orthorhombic InMgNi [Fddd, #70] by r²SCAN -> unscreened intraband plasma energy 4.11 eV, unscreened plasma energy (minimum over polarisation directions) 3.21 eV, energy of the lowest plasmon mode 12.62 eV, Q_LSP (−ε′/ε″) at 633 nm 0.17, solar absorptance α_s (opaque) 37 %, light transmittance τ_v of a 10 nm layer 26 %
Pt2MnAl [P4/mmm] by r²SCAN -> unscreened intraband plasma energy 3.76 eV, unscreened plasma energy (minimum over polarisation directions) 3.51 eV, energy of the lowest plasmon mode 16.84 eV, Q_LSP (−ε′/ε″) at 633 nm 0.05, solar absorptance α_s (opaque) 41 %, light transmittance τ_v of a 10 nm layer 22 %
trigonal Ba2Se [P-3m1, #164] by r2SCAN+rVV10 -> unscreened intraband plasma energy 1.13 eV, unscreened plasma energy (minimum over polarisation directions) 0.92 eV, energy of the lowest plasmon mode 8.40 eV, solar absorptance α_s (opaque) 78 %, light transmittance τ_v of a 10 nm layer 82 %, hyperbolic spectral bandwidth Δ(ħω) 0.00 eV
Sc3Ru2RhAl3 [P-62m] by r²SCAN -> unscreened intraband plasma energy 3.21 eV, unscreened plasma energy (minimum over polarisation directions) 2.97 eV, energy of the lowest plasmon mode 14.86 eV, Q_LSP (−ε′/ε″) at 633 nm 0.09, solar absorptance α_s (opaque) 36 %, light transmittance τ_v of a 10 nm layer 17 %
orthorhombic Mg2Zn4Zr [Immm, #71] by r²SCAN -> unscreened intraband plasma energy 4.63 eV, unscreened plasma energy (minimum over polarisation directions) 3.51 eV, energy of the lowest plasmon mode 13.65 eV, Q_LSP (−ε′/ε″) at 633 nm 0.25, solar absorptance α_s (opaque) 35 %, light transmittance τ_v of a 10 nm layer 21 %
TiV5Mo6 [Immm] by r²SCAN -> unscreened intraband plasma energy 6.87 eV, unscreened plasma energy (minimum over polarisation directions) 6.39 eV, energy of the lowest plasmon mode 11.23 eV, Q_LSP (−ε′/ε″) at 633 nm 0.02, solar absorptance α_s (opaque) 33 %, light transmittance τ_v of a 10 nm layer 15 %
IrPtZnAl [P4mm] by r²SCAN -> unscreened intraband plasma energy 5.29 eV, unscreened plasma energy (minimum over polarisation directions) 4.55 eV, energy of the lowest plasmon mode 20.32 eV, Q_LSP (−ε′/ε″) at 633 nm 0.25, solar absorptance α_s (opaque) 41 %, light transmittance τ_v of a 10 nm layer 32 %
tetragonal Ag3Pd4Sn [I4/mmm, #139] by r²SCAN -> unscreened intraband plasma energy 5.84 eV, unscreened plasma energy (minimum over polarisation directions) 5.21 eV, Q_LSP (−ε′/ε″) at 633 nm 0.47, solar absorptance α_s (opaque) 35 %, light transmittance τ_v of a 10 nm layer 31 %, hyperbolic spectral bandwidth Δ(ħω) 0.00 eV
monoclinic C5Rh3Sr4 [C2/m, #12] by r²SCAN -> unscreened intraband plasma energy 2.05 eV, unscreened plasma energy (minimum over polarisation directions) 0.36 eV, energy of the lowest plasmon mode 11.25 eV, solar absorptance α_s (opaque) 60 %, light transmittance τ_v of a 10 nm layer 47 %, hyperbolic spectral bandwidth Δ(ħω) 0.35 eV
monoclinic AuPd8Ti2 [C2/m, #12] by r²SCAN -> unscreened intraband plasma energy 3.51 eV, unscreened plasma energy (minimum over polarisation directions) 3.37 eV, energy of the lowest plasmon mode 8.72 eV, Q_LSP (−ε′/ε″) at 633 nm 0.03, solar absorptance α_s (opaque) 36 %, light transmittance τ_v of a 10 nm layer 14 %
tetragonal Ba2InPt3Sn4 [P-4m2, #115] by r²SCAN -> unscreened intraband plasma energy 4.48 eV, unscreened plasma energy (minimum over polarisation directions) 3.22 eV, energy of the lowest plasmon mode 11.72 eV, Q_LSP (−ε′/ε″) at 633 nm 0.35, solar absorptance α_s (opaque) 42 %, light transmittance τ_v of a 10 nm layer 35 %
rhombohedral Hf3Y2Zn2 [R3m, #160] by r²SCAN -> unscreened intraband plasma energy 2.00 eV, unscreened plasma energy (minimum over polarisation directions) 1.62 eV, energy of the lowest plasmon mode 14.60 eV, solar absorptance α_s (opaque) 43 %, light transmittance τ_v of a 10 nm layer 21 %, hyperbolic spectral bandwidth Δ(ħω) 0.00 eV